Calculated properties

Calculations on monoclinic Ba3Pt2Bi3 intermetallic in Cm with r²SCAN with spin-orbit coupling yield a Fermi-surface-averaged spin splitting in r²SCAN of 122 meV.
Calculations on cubic NaAuPb intermetallic in F-43m with r²SCAN with spin-orbit coupling yield a Fermi-surface-averaged spin splitting in r²SCAN of 144 meV.
With r²SCAN with spin-orbit coupling, we obtain for rhombohedral lead indium niobium sulfide PbInNbS2 in R3m a Fermi-surface-averaged spin splitting in r²SCAN of 212 meV.
With r²SCAN with spin-orbit coupling, we obtain for tetragonal CsAgPb3 intermetallic in I4mm a Fermi-surface-averaged spin splitting in r²SCAN of 239 meV.